Computed values

1. CaCuN (P4/mmm, No. 123): PBEsol minimum eigenvalue of the electron-phonon resistivity tensor ρ<sub>e</sub>-ph at room temperature 27.22 micro-ohm cm, resistivity anisotropy ρ<sub>max</sub>/ρ<sub>min</sub> 5.69, resistivity due to phonon scattering at 77 K, calculated with Ziman's formula 7.42 micro-ohm cm, temperature coefficient of resistivity (TCR) due to electron-phonon scattering at room temperature 0.40 % per K, Drude relaxation time at room temperature 14.4 fs, plasma frequency (PBEsol) 2.37 eV
2. NaAsSe<sub>2</sub> (Cc, No. 9): rev-vdW-DF2 mass per unit volume 4.08 g/cm3, E<sub>compound</sub> − E<sub>competing</sub> phases -21 meV/atom
3. ABW-type RbAlSiO<sub>4</sub>: r2SCAN, for one domain at 0 K absolute c-axis piezoelectric strain coefficient d<sub>33</sub> 4.0 pC/N
4. Rb2AgIrCl6 (Fm-3m, no. 225): r2SCAN+rVV10 net spin moment 0.00 μB per atom